First-principles data

At the GGA-PBEsol level, Sc3NiCu2 (Cmmm) (P = 8 GPa) shows a lowest zone-center optical phonon frequency (negative if imaginary) of 45.95 1/cm.
At the r2SCAN meta-GGA level, Ca2WO5 (C2) shows a lowest zone-center optical phonon frequency (negative if imaginary) of 157.8 1/cm, an average ε∞ of 3.423 and a long-wavelength index of refraction (isotropic average) of 1.850.
According to DFT-LDA, Pb2SSe (I41/amd) (P = 1 GPa) has a lowest zone-center optical phonon frequency (negative if imaginary) of 38.31 1/cm.
According to GGA-PBEsol, In3O4I (P4/mmm) has a lowest zone-center optical phonon frequency (negative if imaginary) of -158.6 1/cm.
According to GGA-PBEsol, Cu3TaS3Te (R3m) (applied [0001]–[1-100] shear of +1.12%) has a lowest zone-center optical phonon frequency (negative if imaginary) of 79.75 1/cm.
At the SevenNet-0 (machine-learned potential) level, Ba2LiO2Br (R-3m) shows a lowest zone-center optical phonon frequency (negative if imaginary) of 37.35 1/cm.
According to GGA-PBEsol, Ca6Bi3IBr2 (C2/m) has a lowest zone-center optical phonon frequency (negative if imaginary) of 20.73 1/cm.
At the SOGGA level, YScInGa (F-43m) shows a lowest zone-center optical phonon frequency (negative if imaginary) of 141.3 1/cm.
According to PET-OMAD-S (machine-learned potential), CaZnAgGa (F-43m) has a lowest zone-center optical phonon frequency (negative if imaginary) of 88.28 1/cm.
At the rVV10 level, 3R-Ta2CS2 (R-3m) shows a lowest zone-center optical phonon frequency (negative if imaginary) of 106.6 1/cm.
At the rVV10 level, alpha-GeS (uniaxially strained by -1.6% along [001]) shows a lowest zone-center optical phonon frequency (negative if imaginary) of 39.37 1/cm.
At the GGA-PBEsol level, CdMnTe2 (Pmm2) (remark: not the ground state) shows a lowest zone-center optical phonon frequency (negative if imaginary) of 24.96 1/cm.
At the HSE06 hybrid DFT level, Zr4WCr (P4/mmm) (cell parameters taken from Ta4WCr) (remark: doubtful) shows a lowest zone-center optical phonon frequency (negative if imaginary) of 70.51 1/cm.
According to GGA-PBEsol, CaTa2O6 (Imm2) has a lowest zone-center optical phonon frequency (negative if imaginary) of -80.07 1/cm, an average ε∞ of 5.383 and a long-wavelength index of refraction (isotropic average) of 2.320.
According to GGA-PBEsol, Sr5Se4Te (I4/m) has a lowest zone-center optical phonon frequency (negative if imaginary) of 62.70 1/cm, an average ε∞ of 5.580, a κl,avg (300 K) of 6.442 W/m·K, a 300 K lattice thermal conductivity (LTC) transverse to the c axis of 6.168 W/m·K, a c-axis lattice thermal conductivity at 300 K of 6.990 W/m·K and an isotropic average of the lattice thermal conductivity tensor at 300 K in the absence of isotopic disorder of 6.603 W/m·K.
At the GGA-PBEsol level, RbAg3Te2 (P-3m1) shows a lowest zone-center optical phonon frequency (negative if imaginary) of 38.58 1/cm, an average ε∞ of 6.091, a long-wavelength index of refraction (isotropic average) of 2.468 and a Δn (ne − no) of -0.180.
According to r2SCAN meta-GGA, NaHF (C2/m) has a lowest zone-center optical phonon frequency (negative if imaginary) of 106.0 1/cm, an average ε∞ of 1.719 and a long-wavelength index of refraction (isotropic average) of 1.311.
According to r2SCAN meta-GGA, BaMo2O4 (Imma) has a lowest zone-center optical phonon frequency (negative if imaginary) of -110.3 1/cm.
At the GGA-PBEsol level, MgZn2O3 (I-4m2) ((110) in-plane biaxial strain of -2.25%) shows a lowest zone-center optical phonon frequency (negative if imaginary) of 116.6 1/cm, a κl,avg (300 K) of 30.65 W/m·K, a 300 K lattice thermal conductivity (LTC) transverse to the c axis of 34.20 W/m·K and an isotropic average of the lattice thermal conductivity tensor at 300 K in the absence of isotopic disorder of 33.07 W/m·K.
According to GGA-PBEsol, Al4As3Sb (Pmm2) has a lowest zone-center optical phonon frequency (negative if imaginary) of 64.55 1/cm.
At the HSE06 hybrid DFT level, BaGa2PbO6 (R-3) shows a lowest zone-center optical phonon frequency (negative if imaginary) of 69.80 1/cm.
At the rVV10 level, TiHfSSe3 (P3m1) (P = 1.5 GPa) shows a lowest zone-center optical phonon frequency (negative if imaginary) of 30.80 1/cm.
According to r2SCAN meta-GGA, wurtzite BeS ((0001) in-plane biaxial strain of +2%) has a lowest zone-center optical phonon frequency (negative if imaginary) of 166.2 1/cm, a κl,avg (300 K) of 89.34 W/m·K, a 300 K lattice thermal conductivity (LTC) transverse to the c axis of 88.87 W/m·K, a c-axis lattice thermal conductivity at 300 K of 90.28 W/m·K and an isotropic average of the lattice thermal conductivity tensor at 300 K in the absence of isotopic disorder of 95.10 W/m·K.
According to GGA-PBEsol, RuCu5 (P4/mmm) has a lowest zone-center optical phonon frequency (negative if imaginary) of 86.56 1/cm.
According to GGA-PBEsol, Nb4Ag3 (P6/mmm) has a lowest zone-center optical phonon frequency (negative if imaginary) of 85.61 1/cm.
According to HSE06+D3, NOClF4 (I4cm) (at 4.5 GPa) has a lowest zone-center optical phonon frequency (negative if imaginary) of 70.40 1/cm.
According to PBEsol+D3, SnCl3 (C2/m) (P = 4 GPa) (remark: doubtful: the cells may differ in a second way, such as a distortion that only some of them made, so their differences needn't come from the stated change) has a lowest zone-center optical phonon frequency (negative if imaginary) of -27.71 1/cm.
At the r2SCAN meta-GGA level, SrHgSn (P63mc) (uniaxially strained by -2% along [0001]) shows a lowest zone-center optical phonon frequency (negative if imaginary) of 48.98 1/cm.
According to HSE06+D3(BJ), C4O6 (P21/c) (P = 8 GPa) has a lowest zone-center optical phonon frequency (negative if imaginary) of 37.26 1/cm.
At the PET-OMat-S (machine-learned potential) level, Ba4Hf3O10 (I4/mmm) (applied [100]–[001] shear of +2.25%) shows a lowest zone-center optical phonon frequency (negative if imaginary) of 52.48 1/cm.
According to r2SCAN+D3(BJ), VNIBr3 (P-1) (remark: doubtful: it relaxed to a cell whose proportions differ from the given one's by over 8%) has a lowest zone-center optical phonon frequency (negative if imaginary) of 38.95 1/cm, an average ε∞ of 5.434 and a long-wavelength index of refraction (isotropic average) of 2.331.
According to EAM (force field), Ta5Pt (Cmmm) has a lowest zone-center optical phonon frequency (negative if imaginary) of 69.09 1/cm.